Computed values

r2SCAN+rVV10 run on Sr5Ge2P6 (space group Pbam) finished: hole eff. mass (c direction) = 0.21 m₀, effective hole mass parallel to b = 3.0 m₀, hole effective mass along a = 8.3 m₀
DFT (r2SCAN) run on Gd2(CN2)NCl (space group Cmmm) finished: hole eff. mass (c direction) = 0.67 m₀, effective hole mass parallel to b = 3.1 m₀, hole effective mass along a = 4.5 m₀
DFT (r2SCAN) run on Rb2LuSi4O10F (space group P21/m, no. 11) finished: effective hole mass parallel to b = 18 m₀
r2SCAN+rVV10 run on C10H4Br2N4S4 (space group P21/c, no. 14) finished: effective hole mass parallel to b = 0.79 m₀, hole effective mass at 11° from the normal to the bc plane = 1.1 m₀, m_h* (11° from c) = 48 m₀